| compound | space group | case | lab value | theory | remark | result |
|---|---|---|---|---|---|---|
| Cd7S2Te5 | R3m | neutral Cd vacancy (site 1 of 7), 42-atom cell | - | HISS | doubtful: the moment doesn't fit the electron count, so bands are partly filled on this k-mesh | computed largest energy gap near the Fermi level 0.960 eV; computed HOMO-LUMO energy gap ΔEHL 0.000 eV; total magnetization of the cell 0.881 μB; highest spin moment of any atom 0.140 μB |
| orthorhombic CdMg3O4 | Pmn21 | p-type conduction | - | r2SCAN + spin-orbit coupling | - | Seebeck coefficient (1e+18 cm⁻³ doping, 600 K) 816 μV K⁻¹; Seebeck coefficient (1e+19 cm⁻³ doping, 600 K) 618 μV K⁻¹; Seebeck coefficient (1e+20 cm⁻³ doping, 600 K) 420 μV K⁻¹; Seebeck coefficient (1e+21 cm⁻³ doping, 600 K) 225 μV K⁻¹ |
| monoclinic nickel disilicide | C2/m | - | NiSi2 (Fm-3m): formation enthalpy = -0.3 eV/atom | MS-B86bl | doubtful: it includes the strain energy of another functional's geometry | ΔHf -0.21 eV atom⁻¹ |
| YZn2Al3 | C2/m | - | - | DFT (r2SCAN) | - | mean atoms-in-molecules (AIM) charge on Y 1.52 e; mean atoms-in-molecules (AIM) charge on Zn -1.00 e; mean atoms-in-molecules (AIM) charge on Al 0.16 e |
| hexagonal cobalt monogermanide | P6/mmm | - | - | DFT (PBEsol) | - | ΔHf -0.29 eV atom⁻¹ |
| tetragonal InPt6Zr | P4/mmm | - | - | DFT (r2SCAN) | - | lightness in the CIE L*a*b* color space 81; a* 3; color parameter b* -4; CIELAB chroma 5 |
| monoclinic Ir2Ca3C | C2/c | - | - | DFT (r2SCAN) | - | compression modulus 76 GPa |
| cubic AuCu2Pd | Fm-3m | - | - | DFT (r2SCAN) | - | ΔHf -0.13 eV atom⁻¹ |
| monoclinic TaSc2C3 | C2/m | - | - | DFT (r2SCAN) | - | main component Vzz of the EFG tensor at Ta -3.68 ×10²¹ V/m²; quadrupole asymmetry parameter for tantalum 0.09; magnitude of CQ(Ta) 282 MHz; highest pure quadrupole resonance frequency of tantalum 60.4 MHz |
| AlB7P6As2 | P3m1 | - | - | hybrid DFT (HSE06) | doubtful: it includes the strain energy of another functional's geometry | ΔHf -0.28 eV atom⁻¹ |
| glassy Ta-Zr-Al-La-O (cation ratio Ta:Zr:Al:La = 34:25:23:18) | - | - | - | r2SCAN+rVV10 | a learned potential made the glass | mass per unit volume 6.189 g/cc; Young's modulus 107 GPa; mean number of nearest neighbours around a cation 5.92; average bond length 2.102 Å; formation energy -3.37 eV atom⁻¹ |
| orthorhombic Ti2Mg2BaO7 | Imm2 | - | - | DFT (r2SCAN) | - | energy separation between the two highest valence bands 0.00 eV |